{"formula": "Zn2ScAl3O8", "sg": "#166", "xc": "GGA-PBEsol", "static dielectric constant": 11}
{"formula": "K2AgCuBr5", "sg": "#36", "xc": "r2SCAN+U+rVV10", "volume [Å³/atom]": 28}
{"formula": "ZnAu", "sg": "#123", "case": "at the lattice parameters of TaAu", "xc": "r2SCAN+rVV10", "density of states within about 0.2 eV of the Fermi level [states/eV per atom]": 0.288, "mean Fermi velocity [10⁵ m/s]": 12.30}
{"formula": "In4Sn3O12", "sg": "#1", "case": "point defect Sb_Sn, Wyckoff site 1a, x = 0.4, y = 0.69, z = 0.86", "xc": "HSE06 hybrid DFT", "remark": "further charges may be stable", "transition level above valence band (+1/0) [eV]": 2.75, "transition level below conduction band (+1/0) [eV]": 0.00}
{"formula": "BaCa(O2)2", "sg": "P-1", "case": "(1-10) surface, ending in O over BaCaO2", "xc": "r2SCAN meta-GGA", "outer atoms move out from slab middle (O) [Å]": -0.54}
{"formula": "chalcopyrite InGaSb2", "case": "holes", "xc": "HSE06+SOC", "Seebeck coefficient at 300 K (doping 1e+18 per cm³) [μV/K]": 391, "Seebeck coefficient at 300 K (doping 1e+19 per cm³) [μV/K]": 202, "Seebeck coefficient at 300 K (doping 1e+20 per cm³) [μV/K]": 67}
{"formula": "Li2NpPuN4", "sg": "#119", "xc": "r2SCAN meta-GGA", "mean electron effective mass [m_e]": 2.00}
{"formula": "Ag2Zn3Al", "sg": "#15", "xc": "r2SCAN meta-GGA", "states at the Fermi level [per eV per atom]": 0.25}
{"formula": "Li3TaO4", "sg": "#13", "xc": "r2SCAN meta-GGA", "vibrational free energy (50 K) [meV/atom]": 70, "vibrational free energy (100 K) [meV/atom]": 69, "vibrational free energy (200 K) [meV/atom]": 62, "vibrational free energy (298 K) [meV/atom]": 48, "vibrational free energy (600 K) [meV/atom]": -30, "vibrational free energy (1000 K) [meV/atom]": -189}
{"formula": "BaSrIn4", "sg": "#187", "xc": "r2SCAN meta-GGA", "resistivity times mean free path along worst axis [×10⁻¹⁶ Ω m²]": 435}
{"formula": "TeSe5", "sg": "#5", "case": "point defect H_i, under the most favorable growth conditions for the defect", "xc": "r2SCAN+rVV10 with HSE06 band edges", "formation energy with Fermi level in mid gap [eV]": 1.60}
{"formula": "Fe5Al8", "sg": "#217", "case": "dilute Sn solute", "xc": "r2SCAN meta-GGA", "remark": "it replaces Al", "heat of solution at saturation [eV]": 1.28, "change of volume [Å³ per solute atom]": 7.9}